* Rb$_{2}$MgSnTe$_{4}$ (I$\bar{4}$2m, No. 121): r2SCAN volume of the conventional unit cell 594.1 Å³, number of atoms in the cell 16
* WMoSn (I4/mmm): PBEsol volume of the conventional unit cell (12 atoms) 220.7 Å³
* Rb$_{2}$InBi (Cmcm, No. 63): HSE06 volume of the conventional unit cell (Z = 4) 688.4 Å³
* B4N3P (P-6m2): PBE+D3(BJ) volume of the conventional unit cell (8 atoms) 85.77 Å³, volume per atom 10.72 Å³
* W$_{5}$Si$_{2}$ (I4/mmm, No. 139): r2SCAN volume of the conventional unit cell (Z = 2) 207.6 Å³
* LaPtGaN (P4/nmm, No. 129): r2SCAN volume of the conventional unit cell 141.2 Å³, number of atoms in the cell 8, volume per atom 17.65 Å³
* Ta2RuCu (I4/mmm): PBEsol volume of the conventional unit cell (Z = 2) 119.6 Å³, volume per atom 14.96 Å³
* ZnSnAs2 (R3m): LDA volume of the conventional unit cell (hexagonal axes, 12 atoms) 290.9 Å³
* Sb$_{2}$S$_{2}$Se (R$\bar{3}$m, No. 166): vdW-DF-cx volume of the conventional unit cell (hexagonal axes, Z = 3) 376.1 Å³
* Ir$_{6}$CoSi$_{7}$ (P4/mmm, No. 123): MACE-MPA-0 (machine-learned potential) volume of the conventional unit cell 180.9 Å³, number of formula units Z 1
* rock-salt SnP (Fm-3m): PBE volume of the conventional unit cell (Z = 4) 174.9 Å³
* Ag2Te (I4/mmm): SevenNet-0 (machine-learned potential) volume of the conventional unit cell 154.7 Å³, number of formula units Z 2
* L12 Ni$_{3}$Fe (Pm$\bar{3}$m, No. 221): EAM (force field) volume of the conventional unit cell 44.40 Å³, number of formula units Z 1, volume per atom 11.10 Å³
* Mg$_{2}$Pt$_{3}$O$_{8}$ (C2/m, No. 12): r2SCAN volume of the conventional unit cell 302.4 Å³, number of formula units Z 2
* Sr3ScTiO6 (R-3c): r2SCANh volume of the conventional unit cell (hexagonal axes, 66 atoms) 905.5 Å³
* CaCoAuSi$_{2}$ (I$\bar{4}$m2, No. 119): r2SCAN volume of the conventional unit cell (10 atoms) 169.5 Å³
* NaHg2AlS4 (I-42m): HSE06 volume of the conventional unit cell 389.5 Å³, number of formula units Z 2
* CsCl-type TlI (Pm$\bar{3}$m, No. 221): r2SCAN+rVV10 volume of the conventional unit cell 73.34 Å³, number of formula units Z 1, volume per atom 36.67 Å³
* Ca$_{2}$AgGa (Fm$\bar{3}$m, No. 225): r2SCAN+SOC volume of the conventional unit cell 394.4 Å³, number of formula units Z 4
* MgHg$_{3}$SeTe$_{3}$ (Cm, No. 8): AM05 volume of the conventional unit cell (16 atoms) 532.3 Å³
* SnGe$_{2}$Si$_{5}$ (Amm2, No. 38): LDA volume of the conventional unit cell 345.3 Å³, number of atoms in the cell 16
* K$_{4}$ReO$_{4}$ (C2/m, No. 12): r2SCAN volume of the conventional unit cell (18 atoms) 350.6 Å³
* brannerite-type MgV$_{2}$O$_{6}$ (C2/m, No. 12): r2SCANh volume of the conventional unit cell 202.3 Å³, number of atoms in the cell 18
* WSi$_{2}$N$_{4}$ (P6$_{3}$/mmc, No. 194): r2SCAN+rVV10 volume of the conventional unit cell (Z = 2) 142.7 Å³
* Ti$_{2}$TcO$_{6}$ (P$\bar{3}$1m, No. 162): r2SCAN volume of the conventional unit cell 93.42 Å³, number of atoms in the cell 9, volume per atom 10.38 Å³
* Sc$_{6}$Cu$_{5}$Ag (Cmmm, No. 65): r2SCAN volume of the conventional unit cell (24 atoms) 419.0 Å³
* Cu2InAlO4 (C2/m): r2SCAN+rVV10 volume of the conventional unit cell 186.8 Å³, number of formula units Z 2
* Ni$_{3}$In$_{2}$Bi (P6/mmm, No. 191): r2SCAN+rVV10 volume of the conventional unit cell (6 atoms) 104.3 Å³
* FePtPd3Ir3 (Pmm2): PBEsol volume of the conventional unit cell (8 atoms) 112.6 Å³
* CsLi$_{2}$CuS$_{2}$ (P$\bar{6}$m2, No. 187): PET-OMat-S (machine-learned potential) volume of the conventional unit cell (6 atoms) 138.6 Å³, volume per atom 23.10 Å³
* CrTi$_{5}$ZrN$_{7}$ (R3m, No. 160): r2SCAN volume of the conventional unit cell (hexagonal axes) 410.1 Å³, number of formula units Z 3
* monoclinic WO$_{3}$ (P2$_{1}$/c, No. 14): PBEsol volume of the conventional unit cell (32 atoms) 438.3 Å³